Calculated properties

Calculations on NaAuO2 (Cmcm) with r2SCAN+D4 yield a unit cell volume (16 atoms) of 230.2 Å³. Calculations on Ca₂ZrTiO₆ (P4/mmm) with rigid-ion Morse (force field) yield a cell volume V of 128.4 Å³ and a number of atoms in the cell of 10. With BLYP, we obtain for VCo (Pm-3m) a cell volume of 25.19 Å³ and a number of formula units Z of 1. With r2SCAN meta-GGA, we obtain for Hf2SnO6 (Immm) a cell volume of 193.3 Å³, a number of formula units Z of 2 and a volume per atom of 10.74 Å³.